First-principles data

With r²SCAN, we obtain for AgAu₂Bi₂ (P4/mbm, #127) an Ag 4d partial density of states at the Fermi level per eV per Ag atom of 0.042, an Au 5d partial density of states at the Fermi level per eV per Au atom of 0.078, a Bi 6s partial density of states at the Fermi level per eV per Bi atom of 0.020 and a Bi 6p partial density of states at the Fermi level per eV per Bi atom of 0.55.
Calculations on Te₂Se (P6₃/mmc, #194) with r²SCAN+rVV10 yield a Te 5s partial density of states at the Fermi level per eV per Te atom of 0.005, a Te 5p partial density of states at the Fermi level per eV per Te atom of 0.085 and a Se 4p partial density of states at the Fermi level per eV per Se atom of 0.077.
With r²SCAN+rVV10, we obtain for AgBiAuTe₃ (P2₁/m, #11) an Ag 4d partial density of states at the Fermi level per eV per Ag atom of 0.22, a Bi 6s partial density of states at the Fermi level per eV per Bi atom of 0.051, a Bi 6p partial density of states at the Fermi level per eV per Bi atom of 0.14, an Au 5d partial density of states at the Fermi level per eV per Au atom of 0.10, a Te 5s partial density of states at the Fermi level per eV per Te atom of 0.011 and a Te 5p partial density of states at the Fermi level per eV per Te atom of 0.64.
Calculations on Cr₂TaO₆ (P3̄1m, #162) with r²SCAN+U yield a Cr 3d partial density of states at the Fermi level per eV per Cr atom of 1.09, a Ta 5d partial density of states at the Fermi level per eV per Ta atom of 0.050 and an O 2p partial density of states at the Fermi level per eV per O atom of 0.35.
Calculations on vanadium diarsenide (C2/m, #12) with r²SCAN yield a V 3d partial density of states at the Fermi level per eV per V atom of 0.29, an As 4s partial density of states at the Fermi level per eV per As atom of 0.004 and an As 4p partial density of states at the Fermi level per eV per As atom of 0.038.
Calculations on LaCuAsO (P4/nmm, #129) with r²SCAN yield a La 5d partial density of states at the Fermi level per eV per La atom of 0.10, a La 4f partial density of states at the Fermi level per eV per La atom of 0.045, a Cu 3d partial density of states at the Fermi level per eV per Cu atom of 0.33, an As 4s partial density of states at the Fermi level per eV per As atom of 0.014, an As 4p partial density of states at the Fermi level per eV per As atom of 0.89 and an O 2p partial density of states at the Fermi level per eV per O atom of 0.038.
Calculations on NpOS (P4/nmm) with r²SCAN yield a Np 6d partial density of states at the Fermi level per eV per Np atom of 0.018, a Np 5f partial density of states at the Fermi level per eV per Np atom of 0.096, an O 2p partial density of states at the Fermi level per eV per O atom of 0.002 and a S 3p partial density of states at the Fermi level per eV per S atom of 0.019.
Calculations on La₆RuIr₂Cl₃ (C2/m, #12) with r²SCAN+rVV10 yield a La 5d partial density of states at the Fermi level per eV per La atom of 0.48, a La 4f partial density of states at the Fermi level per eV per La atom of 0.039, a Ru 4d partial density of states at the Fermi level per eV per Ru atom of 0.084, an Ir 5d partial density of states at the Fermi level per eV per Ir atom of 0.057 and a Cl 3p partial density of states at the Fermi level per eV per Cl atom of 0.029.
Calculations on Hf₆IrGa₂ (P6̄2m, #189) with r²SCAN yield a Hf 5d partial density of states at the Fermi level per eV per Hf atom of 1.11, an Ir 5d partial density of states at the Fermi level per eV per Ir atom of 0.42, a Ga 4s partial density of states at the Fermi level per eV per Ga atom of 0.018 and a Ga 4p partial density of states at the Fermi level per eV per Ga atom of 0.23.
Calculations on SrPd2In (Pmma) with r²SCAN yield a Sr 4d partial density of states at the Fermi level per eV per Sr atom of 0.27, a Pd 4d partial density of states at the Fermi level per eV per Pd atom of 0.22, an In 5s partial density of states at the Fermi level per eV per In atom of 0.050 and an In 5p partial density of states at the Fermi level per eV per In atom of 0.57.
With r²SCAN, we obtain for Y₂Zn₅Al₃ (P4̄m2, #115) an Y 4d partial density of states at the Fermi level per eV per Y atom of 0.74, a Zn 3d partial density of states at the Fermi level per eV per Zn atom of 0.010 and an Al 3p partial density of states at the Fermi level per eV per Al atom of 0.22.
With r²SCAN, we obtain for Na₃CuTi₃S₈ (R3̄m, #166) a Cu 3d partial density of states at the Fermi level per eV per Cu atom of 0.65, a Ti 3d partial density of states at the Fermi level per eV per Ti atom of 1.13 and a S 3p partial density of states at the Fermi level per eV per S atom of 0.18.
With r²SCAN, we obtain for VB₃ (R3̄m, #166) a V 3d partial density of states at the Fermi level per eV per V atom of 0.41 and a B 2p partial density of states at the Fermi level per eV per B atom of 0.029.
Calculations on Sr2Au3Zn5 (Ibam) with r²SCAN yield a Sr 4d partial density of states at the Fermi level per eV per Sr atom of 0.64, an Au 5d partial density of states at the Fermi level per eV per Au atom of 0.052 and a Zn 3d partial density of states at the Fermi level per eV per Zn atom of 0.006.
With r²SCAN, we obtain for Ta₄Cu₃ (P6/mmm, #191) a Ta 5d partial density of states at the Fermi level per eV per Ta atom of 0.84 and a Cu 3d partial density of states at the Fermi level per eV per Cu atom of 0.19.
Calculations on cobalt(II) sulfide (P4/nmm, #129) with r²SCAN+rVV10 yield a Co 3d partial density of states at the Fermi level per eV per Co atom of 0.67 and a S 3p partial density of states at the Fermi level per eV per S atom of 0.34.
Calculations on Zr5CuIn3 (P-62m) with r²SCAN yield a Zr 4d partial density of states at the Fermi level per eV per Zr atom of 1.18, a Cu 3d partial density of states at the Fermi level per eV per Cu atom of 0.19, an In 5s partial density of states at the Fermi level per eV per In atom of 0.017 and an In 5p partial density of states at the Fermi level per eV per In atom of 0.26.
With r²SCAN+rVV10, we obtain for RbYCuSe₃ (P2₁/m, #11) an Y 4d partial density of states at the Fermi level per eV per Y atom of 0.12, a Cu 3d partial density of states at the Fermi level per eV per Cu atom of 0.89 and a Se 4p partial density of states at the Fermi level per eV per Se atom of 0.81.
Calculations on Ba₆NiAu₂ (Pnnm, #58) with r²SCAN yield a Ba 5d partial density of states at the Fermi level per eV per Ba atom of 0.60, a Ni 3d partial density of states at the Fermi level per eV per Ni atom of 0.11 and an Au 5d partial density of states at the Fermi level per eV per Au atom of 0.015.
Calculations on Fe2GeSi (P4/mmm) with r²SCAN yield a Fe 3d partial density of states at the Fermi level per eV per Fe atom of 0.13, a Ge 4s partial density of states at the Fermi level per eV per Ge atom of 0.049, a Ge 4p partial density of states at the Fermi level per eV per Ge atom of 0.032 and a Si 3p partial density of states at the Fermi level per eV per Si atom of 0.027.
Calculations on ScHfNi4Ga2 (P-6m2) with r²SCAN yield a Sc 3d partial density of states at the Fermi level per eV per Sc atom of 0.65, a Hf 5d partial density of states at the Fermi level per eV per Hf atom of 0.74, a Ni 3d partial density of states at the Fermi level per eV per Ni atom of 0.42, a Ga 4s partial density of states at the Fermi level per eV per Ga atom of 0.025 and a Ga 4p partial density of states at the Fermi level per eV per Ga atom of 0.67.
Calculations on FeCoNi₃ (Cmcm, #63) with r²SCAN yield a Fe 3d partial density of states at the Fermi level per eV per Fe atom of 0.33, a Co 3d partial density of states at the Fermi level per eV per Co atom of 0.91 and a Ni 3d partial density of states at the Fermi level per eV per Ni atom of 0.42.
Calculations on TiRhZnIn (F4̄3m, #216) with r²SCAN yield a Ti 3d partial density of states at the Fermi level per eV per Ti atom of 0.73, a Rh 4d partial density of states at the Fermi level per eV per Rh atom of 0.26, a Zn 3d partial density of states at the Fermi level per eV per Zn atom of 0.013, an In 5s partial density of states at the Fermi level per eV per In atom of 0.005 and an In 5p partial density of states at the Fermi level per eV per In atom of 0.16.
With r²SCAN, we obtain for Co₁₀GeB₃ (Fm3̄m, #225) a Co 3d partial density of states at the Fermi level per eV per Co atom of 1.39, a Ge 4s partial density of states at the Fermi level per eV per Ge atom of 0.074, a Ge 4p partial density of states at the Fermi level per eV per Ge atom of 0.17 and a B 2p partial density of states at the Fermi level per eV per B atom of 0.14.